DFT results

Task: estimate the r2SCAN with HSE06 band edges result for a chlorine-for-oxygen substitution (ClO) in monoclinic SrO2 (space group C2/c, monoclinic).
Answer: transition level above valence band (+1/0) 1.65 eV, transition level below conduction band (+1/0) 3.53 eV, transition level above valence band (0/-1) 2.14 eV and transition level below conduction band (0/-1) 3.04 eV

Q: What does r2SCAN with HSE06 band edges give for a vacancy on the arsenic sublattice (VAs) in monoclinic LaAs2P3 (space group P2_1/m, monoclinic)?
A: The transition level above valence band (0/-1) is 0.02 eV and the transition level below conduction band (0/-1) is 0.07 eV.

Q: What does DFT-HSE06 give for a phosphorus-for-lanthanum substitution (PLa) in amorphous La2O3 (⟨…⟩ over sites) (remark: this method failed its lab check; a learned potential made the glass; the carrier often lies away from the defect)?
A: The transition level above valence band (+2/+1) is 3.82 eV, the transition level below conduction band (+2/+1) is 0.90 eV, the transition level above valence band (+1/0) is 2.36 eV, the transition level below conduction band (+1/0) is 2.35 eV, the transition level above valence band (0/-1) is 3.91 eV and the transition level below conduction band (0/-1) is 0.80 eV.

Task: estimate the DD-RSH-CAM result for copper on the magnesium site (CuMg) in tetragonal CuMg2GaSe4 (space group I-42m, tetragonal).
Answer: transition level above valence band (+1/0) 0.83 eV, transition level below conduction band (+1/0) 2.21 eV, transition level above valence band (0/-1) 1.79 eV and transition level below conduction band (0/-1) 1.25 eV

Task: estimate the r2SCAN with HSE06 band edges result for a fluorine-for-sulfur substitution (FS) in monoclinic KTaS5 (space group P2_1/c, monoclinic) (at (0.45, 0.08, 0.05) on a 4e lattice site).
Answer: transition level above valence band (+1/0) 1.26 eV, transition level below conduction band (+1/0) 1.16 eV, transition level above valence band (0/-1) 1.38 eV and transition level below conduction band (0/-1) 1.04 eV

Task: estimate the r2SCAN+rVV10 with HSE06 band edges result for a magnesium-for-gallium substitution (MgGa) in monoclinic GaAl2Sb3 (space group Cc, monoclinic).
Answer: transition level above valence band (0/-1) 0.03 eV and transition level below conduction band (0/-1) 1.56 eV

Q: What does r2SCAN+rVV10 with HSE06 band edges give for a lithium-for-cadmium substitution (LiCd) in orthorhombic Cd2ZnSe3 (space group Imm2, orthorhombic) (remark: further charges may be stable)?
A: The transition level above valence band (0/-1) is 0.10 eV and the transition level below conduction band (0/-1) is 1.61 eV.

Task: estimate the PBE0 result for C on Si's site next to Mg on Si's site in beta-Si3N4 (space group P63/m) (remark: some electrons of C_Si–Mg_Si(-4) may be the host's own; C_Si–Mg_Si(-4) may not be converged).
Answer: transition level above valence band (-2/-4) 5.38 eV

Q: What does DD-RSH-CAM give for a chlorine-for-selenium substitution (ClSe) in tetragonal BiAl2Se4 (space group P4/nnc, tetragonal)?
A: The transition level above valence band (+1/-1) is 2.43 eV and the transition level below conduction band (+1/-1) is 0.88 eV.

Task: estimate the DFT-HSE06 result for the tungsten–yttrium complex (WHf–YHf) in ordered Hf0.5Zr0.5O2 (space group Pc, monoclinic) (chemically ordered alloy) (remark: some electrons of W_Hf–Y_Hf(-4) may be the host's own).
Answer: transition level above valence band (-2/-4) 5.09 eV and transition level below conduction band (-2/-4) 0.50 eV

Task: estimate the DD-RSH-CAM result for Fe on Tm's site in TmAgSe2 (space group P212121) (remark: 4f levels left out).
Answer: transition level above valence band (0/-1) 0.23 eV and transition level below conduction band (0/-1) 2.06 eV

Task: estimate the DFT-r2SCAN result for bismuth incorporated on the aluminum site in amorphous Al₂₅Hf₁₂.₅O₆₂.₅ (at.%) (averaged over sites) (remark: the same calculation in HSE06 failed its lab check; a learned potential made the glass).
Answer: transition level above valence band (+2/+1) 0.87 eV, transition level above valence band (+1/0) 0.86 eV, transition level above valence band (0/-1) 3.69 eV and transition level above valence band (+2/0) 0.86 eV

Task: estimate the r2SCAN with HSE06 band edges result for a vacancy on the calcium sublattice (VCa) in dolomite CaMg(CO3)2.
Answer: transition level above valence band (-1/-2) 2.76 eV and transition level below conduction band (-1/-2) 4.45 eV

Task: estimate the r2SCAN+rVV10 with HSE06 band edges result for an arsenic-for-selenium substitution (AsSe) in rhombohedral NaSmSe2 (space group R-3m, rhombohedral) (remark: 4f levels left out).
Answer: transition level above valence band (0/-1) 1.05 eV and transition level below conduction band (0/-1) 1.49 eV

Task: estimate the DD-RSH-CAM result for a carbon-for-oxygen substitution (CO) in hexagonal ZnO (space group P6_3mc, hexagonal) (Wyckoff site 2b, x = 1/3, y = 2/3, z = 0.96).
Answer: transition level above valence band (+4/+3) 1.66 eV, transition level below conduction band (+4/+3) 2.12 eV, transition level above valence band (0/-1) 3.31 eV and transition level below conduction band (0/-1) 0.47 eV

Q: What does r2SCAN with HSE06 band edges give for a magnesium-for-copper substitution (MgCu) in tetragonal CuGa3As2Se2 (space group P-4m2, tetragonal)?
A: The transition level above valence band (+1/0) is 0.96 eV and the transition level below conduction band (+1/0) is 0.01 eV.

Task: estimate the DFT-HSE06 result for an antimony-for-tellurium substitution (SbTe) in trigonal SrSnTeO6 (space group P312, trigonal) (remark: further charges may be stable).
Answer: transition level above valence band (0/-1) 1.13 eV and transition level below conduction band (0/-1) 3.47 eV

Q: What does DFT-r2SCAN give for the sulfur–vacancy complex (SP–VP) in GaP (remark: the host may rearrange around S_P–v_P(0); S_P–v_P can rearrange into a lower defect)?
A: The transition level above valence band (+2/0) is 0.51 eV.

Task: estimate the DFT-HSE06 result for strontium on the scandium site (SrSc) in triclinic Sr2Sc2(B2O5)(BO3)2 (space group P-1, triclinic) (remark: further charges may be stable).
Answer: transition level above valence band (0/-1) 0.79 eV and transition level below conduction band (0/-1) 5.68 eV

Task: estimate the r2SCAN with HSE06 band edges result for the oxygen self-interstitial (O_i) in tetragonal Y2O2Te (space group I4/mmm, tetragonal) (remark: further charges may be stable).
Answer: transition level above valence band (0/-2) 0.93 eV and transition level below conduction band (0/-2) 0.72 eV

Q: What does r2SCAN with HSE06 band edges give for a sulfur-for-nitrogen substitution (SN) in tetragonal Li8N2Te (space group I4_1md, tetragonal) (remark: further charges may be stable)?
A: The transition level above valence band (+1/0) is 3.36 eV and the transition level below conduction band (+1/0) is 0.03 eV.

Q: What does DFT-HSE06 give for a nitrogen-for-oxygen substitution (NO) in orthorhombic ordered Mg0.5Zn0.5O (space group Pmc2_1, orthorhombic) (Wyckoff position 2a (0, 0.16, 0.62))?
A: The transition level above valence band (+2/0) is 0.89 eV, the transition level below conduction band (+2/0) is 2.97 eV, the transition level above valence band (0/-1) is 2.34 eV and the transition level below conduction band (0/-1) is 1.52 eV.

Q: What does DD-RSH-CAM give for a vacancy on the oxygen sublattice (VO) in orthorhombic Ag2Zr(SeO3)2F2 (space group Cmce, orthorhombic) (on the 16g position, fractional coordinates 0.18, 0.07, 0.49) (remark: further charges may be stable)?
A: The transition level above valence band (+2/+1) is 1.87 eV, the transition level below conduction band (+2/+1) is 3.67 eV, the transition level above valence band (+1/0) is 2.96 eV and the transition level below conduction band (+1/0) is 2.58 eV.

Q: What does r2SCAN with HSE06 band edges give for the oxygen self-interstitial (O_i) in orthorhombic Sr2GeO4 (space group Fddd, orthorhombic)?
A: The transition level above valence band (-1/-2) is 3.87 eV and the transition level below conduction band (-1/-2) is 1.36 eV.

Q: What does DD-RSH-CAM give for the tin self-interstitial (Sn_i) in monoclinic SnPO3F (space group P2_1/c, monoclinic)?
A: The transition level above valence band (-1/-2) is 4.52 eV and the transition level below conduction band (-1/-2) is 1.37 eV.

Q: What does DD-RSH-CAM give for C on Zr's site in ZrO2 (space group Pca21)?
A: The transition level above valence band (+3/+2) is 1.51 eV, the transition level below conduction band (+3/+2) is 4.93 eV, the transition level above valence band (+2/+1) is 1.61 eV and the transition level below conduction band (+2/+1) is 4.83 eV.

Q: What does DD-RSH-CAM give for F on O's site in xenotime YPO4 (space group I41/amd)?
A: The transition level above valence band (+1/-1) is 6.35 eV and the transition level below conduction band (+1/-1) is 3.69 eV.

Q: What does r2SCAN with HSE06 band edges give for a tellurium-for-arsenic substitution (TeAs) in triclinic FeSi4As4 (space group P1, triclinic) (Wyckoff position 1a (0.33, 0.23, 0.77)) (remark: further charges may be stable)?
A: The transition level above valence band (+1/-1) is 1.68 eV and the transition level below conduction band (+1/-1) is 0.06 eV.

Task: estimate the DFT-HSE06 result for N on Se's site in Zn3BeSe4 (space group P-43m).
Answer: transition level above valence band (0/-1) 0.15 eV and transition level below conduction band (0/-1) 2.84 eV

Task: estimate the r2SCAN+rVV10 with HSE06 band edges result for a fluorine-for-selenium substitution (FSe) in monoclinic Mg3Te2Se (space group Cc, monoclinic).
Answer: transition level above valence band (+1/0) 2.32 eV, transition level below conduction band (+1/0) 0.88 eV, transition level above valence band (0/-1) 2.54 eV and transition level below conduction band (0/-1) 0.67 eV

Task: estimate the DFT-r2SCAN result for the copper–nitrogen complex (CuGa–NAs) in GaAs.
Answer: transition level above valence band (-1/-2) 0.39 eV

Task: estimate the r2SCAN with HSE06 band edges result for a fluorine-for-sulfur substitution (FS) in orthorhombic AgAlP2S6 (space group Fdd2, orthorhombic) (Wyckoff position 16b at (0.03, 0.27, 0.66)).
Answer: transition level above valence band (+1/-1) 1.36 eV and transition level below conduction band (+1/-1) 1.80 eV